[r2SCAN meta-GGA] ScCoNiIn [F-43m, cubic]: volume-normalised absorption cross-section of a small spherical particle in water over 400–700 nm = 18 μm²/μm³, volume-normalised absorption cross-section of a small spherical particle in water over 700–1350 nm = 5.7 μm²/μm³
[r2SCAN meta-GGA] Sc4Rh2CuAg [R-3m]: volume-normalised absorption cross-section of a small spherical particle in water over 400–700 nm = 22 μm²/μm³, volume-normalised absorption cross-section of a small spherical particle in water over 700–1350 nm = 8.7 μm²/μm³
[r2SCAN meta-GGA] Ru6Ga5Al [Cmmm, orthorhombic]: volume-normalised absorption cross-section of a small spherical particle in water over 400–700 nm = 22 μm²/μm³, volume-normalised absorption cross-section of a small spherical particle in water over 700–1350 nm = 5.8 μm²/μm³
[r2SCAN meta-GGA] FeCrN2 [I-42d, tetragonal]: volume-normalised absorption cross-section of a small spherical particle in water over 400–700 nm = 14 μm²/μm³, volume-normalised absorption cross-section of a small spherical particle in water over 700–1350 nm = 8.4 μm²/μm³